Q: What does r²SCAN give for tetragonal Ca₂Pt₃ZnSi₄ (P4̄m2)?
A: The plasma energy is 5.3 eV, the root mean square Fermi speed is 0.72 ×10⁶ m/s, the coupling weighted logarithmic mean phonon energy is 13 meV, the coupling weighted root mean square phonon energy is 21 meV, the lambda times mean square phonon energy is 240 meV² and the phonon energy below which half of lambda lies is 10 meV.

Experimentally, K (Im-3m) has a plasma energy of 3.72 eV (bcc, optical) and an electron–phonon coupling constant of 0.13 (empirical, from tunnelling, Tc and specific heat).
Task: estimate the r²SCAN result for cubic K (Im3̄m).
Answer: plasma energy 4.2 eV, root mean square Fermi speed 0.84 ×10⁶ m/s, states of both spins at Fermi level 0.74 per eV per atom, electron phonon coupling lambda 0.11, transport electron phonon coupling 0.05 and phonon energy below which half of the transport coupling lies 8.5 meV

Task: estimate the r²SCAN result for orthorhombic LiRh₃ (Imm2).
Answer: plasma energy 6.6 eV, root mean square Fermi speed 0.52 ×10⁶ m/s, states of both spins at Fermi level 0.81 per eV per atom, electron phonon coupling lambda 0.41, transport electron phonon coupling 0.45 and phonon energy below which half of the transport coupling lies 20 meV

Task: estimate the r²SCAN result for Ta4N5 (I4/m).
Answer: plasma energy 5.3 eV, root mean square Fermi speed 0.87 ×10⁶ m/s, states of both spins at Fermi level 0.16 per eV per atom, electron phonon coupling lambda 1.47, transport electron phonon coupling 2.37 and phonon energy below which half of the transport coupling lies 8.3 meV

Q: What does r²SCAN give for TiP-type HfAs?
A: The plasma energy (a) is 3.4 eV and the plasma energy (c) is 2.4 eV.

Task: estimate the r²SCAN result for hexagonal YPt₂Sn (P6₃/mmc).
Answer: plasma energy (a) 5.5 eV and plasma energy (c) 3.2 eV

Q: What does PBEsol + SOC give for ThTc2 (P63/mmc)?
A: The plasma energy is 3.5 eV, the root mean square Fermi speed is 0.33 ×10⁶ m/s, the states of both spins at Fermi level is 0.80 per eV per atom, the electron phonon coupling lambda is 0.66, the transport electron phonon coupling is 0.65 and the phonon energy below which half of the transport coupling lies is 11 meV.

Q: What does r²SCAN give for hexagonal YbNiAl (P6̄2m)?
A: The plasma energy (a) is 2.6 eV and the plasma energy (c) is 3.9 eV.